## SrO [Cm]
G0W0 with the Bethe-Salpeter equation (from r²SCAN) results
G0W0-BSE energy of the first direct exciton: 2.14 eV
calculated excitonic binding energy entering the optical bandgap: 0.53 eV

## CsPH2 [P21]
G0W0 with the Bethe-Salpeter equation (from r²SCAN) results
G0W0-BSE energy of the first direct exciton: 3.52 eV
calculated excitonic binding energy entering the optical bandgap: 0.68 eV

## LiSiBO4 [I-4, no. 82]
G0W0 with the Bethe-Salpeter equation (from r²SCAN) results
G0W0-BSE energy of the first direct exciton: 9.60 eV
calculated excitonic binding energy entering the optical bandgap: 1.23 eV

## TlLaSe2 [R-3m, no. 166]
G0W0 with the Wannier-Mott model (from r²SCAN) results
G0W0-BSE energy of the first direct exciton: 2.90 eV

## K2Ge4O9 [P63/m, no. 176]
G0W0 with the Bethe-Salpeter equation (from r²SCAN) results
G0W0-BSE energy of the first direct exciton: 5.51 eV
calculated excitonic binding energy entering the optical bandgap: 0.62 eV

## K3Mg2PCl4 [R-3m]
G0W0 with the Wannier-Mott model (from r²SCAN) results
G0W0-BSE energy of the first direct exciton: 4.06 eV